crystal	space group	case	theory	remark	total (electronic + ionic) dielectric constant
zinc fluorotitanate	Fm-3m	under biaxial strain of +1.5% in the (001) plane	DFT (PBEsol)	-	9.7
Y2ScSbO7	Imma	-	DFT (r2SCAN)	-	21.3
CaBiO2I	Cmcm	-	DFT (PBEsol)	-	16.9
Y3RhO6	R-3	-	DFT (r2SCAN)	-	12.2
Ba2PdO4	Cmmm	-	DFT (r2SCAN)	doubtful	17.3
MgZn3S2Se2	Pm	-	DFT (PBEsol)	-	9.2
Rb4KH5	R-3m	-	r2SCAN+D4	-	7.3
Cs2NaAlF6	Fm-3m	-	r2SCAN+D3(BJ)	-	6.4
LaWO4Cl	Pnma	-	DFT (r2SCAN)	-	18.8
cadmium germanium nitride	Pna21	-	DFT (r2SCAN)	-	11.4
Cs2NaIrCl6	Fm-3m	under uniaxial strain of +1.6% in the [110] direction, other dimensions fixed	r2SCAN+D3(BJ)	-	6.1
CsAlS2	C2/c	-	r2SCAN+D4	-	6.7